Computed values

When Ag2GaAlTe4 (I-4) is calculated with r2SCAN+rVV10, the ηQ(Te) is 0.95.
When a neutral V_As center (site 1 of 2) in Ga6NP3As2 (Pm) (24-site supercell, all Δμ = 0 relative to the elemental phases) is calculated with DFT-HSE06 (remark: doubtful: it includes the strain energy of another functional's geometry), the E_f is 3.02 eV.
When GaAs/GaP on GaAs0.125P0.875(001) is calculated with HSE06 + SOC, the conduction band offset (second layer relative to the first layer) is 0.00150 eV, the valence band offset (first layer relative to the second layer) is 0.680 eV, the calculated Eg(first layer) is 1.47 eV and the calculated Eg(second layer) is 2.15 eV.
When Pt (111)/Al-terminated γ-LiAlO2-type LiAlO2 (101) is calculated with r2SCAN+rVV10 with HSE06 band edges, the Schottky barrier height for electrons is 3.68 eV.
When BaYCuTeS2 (Cmcm) is calculated with r2SCAN+rVV10, the E_hull is 66 meV atom⁻¹, the E_coh per atom is 5.00 eV atom⁻¹, the ρ_calc is 4.95 g/cm³ and the E_form (SOC) is -1.767 eV atom⁻¹.
We ran DFT-r2SCAN on Zr6RhPt (R-3) and found that its formation energy from the elements is -0.46 eV atom⁻¹.
We ran DFT-r2SCAN on La5Ru2 (C2/c) and found that its average Bader charge of La is 0.81 e and its average Bader charge of Ru is -2.01 e.
When a chemically disordered alloy of MoNbC (P-31m) is calculated with DFT-r2SCAN, the mixing enthalpy ΔH_mix is -34.2 meV atom⁻¹, the alloy interaction parameter is -0.205 eV per shared site, the ρ_calc is 8.44 g/cm³ and the departure of the cell volume from Vegard's law (positive if larger) is -0.4 %.
When In5As2Sb3 (R3m) (-0.75% (11-20) biaxial strain) is calculated with DFT-r2SCAN, the lowest zone-centre optic mode frequency (negative when imaginary) is 26.51 cm⁻¹.
We ran DFT-r2SCAN on LaAgGa2Al (I-4m2) and found that its formation energy from the elements is -0.58 eV atom⁻¹.
We ran DFT-r2SCAN on Y5HfRh6 (Immm) and found that its C44 is 38.9 GPa, its C55 is 28.3 GPa and its C66 is 39.9 GPa.
When Cr2NiPd6 (Fmmm) is calculated with DFT-r2SCAN, the worst-axis ρ0λ is 17.1 ×10⁻¹⁶ Ω m².
When Ag3AlGe2 (P-4m2) is calculated with DFT-r2SCAN, the ρ_calc is 7.09 g/cm³, the E_hull (compound itself excluded from the hull) is 204 meV atom⁻¹, the E_coh per atom is 3.17 eV atom⁻¹ and the electronic DOS g(EF) is 0.29 per eV per atom.
When Ti6In2C (Fm-3m) is calculated with DFT-PBEsol, the formation energy from the elements is -0.38 eV atom⁻¹.
When MgZr3N (Pm-3m) is calculated with DFT-r2SCAN, the mean atomic volume is 18.4 Å³/atom.
We ran DFT-r2SCAN on Ti2Mo4Ge3C3 (C2/c) and found that its average Bader volume of Ti is 9.0 Å3, its average Bader volume of Mo is 13.3 Å3, its average Bader volume of Ge is 18.7 Å3 and its average Bader volume of C is 10.5 Å3.
When the (Cl_O + F_O) complex in monoclinic ZrO2 is calculated with DFT-r2SCAN, the (4+/2+) transition level above the valence band is -0.42 eV, the (2+/+) double donor level above the valence band is 3.91 eV and the (+/0) donor level above the valence band is 4.05 eV.
When La6YTe8 (Fm-3m) is calculated with r2SCAN+rVV10, the average Bader charge of La is 1.55 e, the average Bader charge of Y is 1.78 e and the average Bader charge of Te is -1.39 e.
When a Mg_Tm center in pyrochlore Tm2Ti2O7 is calculated with DD-RSH-CAM (remark: 4f levels left out), the acceptor ionization energy (0/−) is 1.39 eV and the (0/−) acceptor level below the conduction band is 4.06 eV.
We ran r2SCAN with HSE06 band edges on a S_O center in corundum-type In2O3 (remark: further charges may be stable) and found that its zero-phonon line for hole capture in charge state +1 is 1.57 eV, its Franck–Condon relaxation energy on hole trapping by the +1 charge state is 1.47 eV, its average phonon energy ⟨ħω⟩ for hole trapping at a defect of charge +1 is 4 meV, its lower-bound Huang-Rhys factor for capture of a hole by the defect with charge +1 is 412.7 and its classical nonradiative hole-trapping barrier (defect charge +1 before capture) is 0.00 eV.
We ran a dielectric-dependent hybrid + SOC on a CaZrO3/KNbO3 heterostructure on KNbO3(001) (remark: this method failed a lab check: barrier for electrons) and found that its conduction band offset (second layer relative to the first layer) is -2.766 eV.
When MnRhPo (F-43m) is calculated with DFT-r2SCAN, the modulus of elasticity in shear is 28 GPa and the Young's modulus E is 76 GPa.
We ran DFT-r2SCAN on Sc4PtCu2Zn (R-3m) and found that its energy width ΔE of the hyperbolic window is 0.00 eV and its average imaginary part of the interband relative permittivity (800–2500 nm) is 31.
We ran r2SCAN + SOC on Ba3MgH8 (P6_3mc) and found that its spin-splitting energy ΔE (VB) is 0.00 meV and its conduction-band spin splitting is 0.00 meV.
We ran r2SCAN with HSE06 band edges on a V_Mg center in BaMg3(CO3)4 (R32) (remark: further charges may be stable) and found that its unpaired electron number in the q = 0 state is 2, its unpaired electron number in the q = -1 state is 1 and its unpaired electron number in the q = -2 state is 0.00.
When CsH2N (Cm) is calculated with r2SCAN+D3(BJ), the static dielectric constant is 15.7.
When a-Si0.83B0.17O1.254N0.441 is calculated with r2SCAN+rVV10 (remark: a learned potential made the glass), the harmonic heat capacity at 500 K is 0.998 J/(g K) and the harmonic heat capacity at 600 K is 1.07 J/(g K).
We ran SCAN+rVV10 on RaMgAsH (P3m1) and found that its directional harmonic mean hole mass ⟨1/mh*⟩⁻¹ is 0.837 m0.
We ran DFT-r2SCAN on MgY2Ni4Si3 (P-4m2) and found that its ρ_calc is 5.631 g/cm³, its mean NN distance is 2.460 Å, its a is 3.990 Å, its unit cell dimension c is 9.654 Å and its d_avg (Si site to first-shell neighbours) is 2.343 Å.
We ran DFT-r2SCAN on TiP2O7 (Pa-3) and found that its bulk modulus B is 135 GPa.
We ran r2SCAN+rVV10 on KSb (P2_1/c) and found that its ratio of bulk to shear moduli (K/G) is 2.22, its longitudinal wave speed cL is 2.84 km s⁻¹, its shear wave velocity is 1.50 km s⁻¹, its mean sound speed is 1.68 km s⁻¹, its Debye temperature is 150 K and its lower limit of lattice thermal conductivity is 0.29 W/m-K.
We ran DFT-r2SCAN on NdPd2O4 (I4_1/a) and found that its optical reflectivity R at 450 nm is 28 %, its optical reflectivity R at 550 nm is 21 %, its optical reflectivity R at 633 nm is 15 % and its optical reflectivity R at 650 nm is 14 %.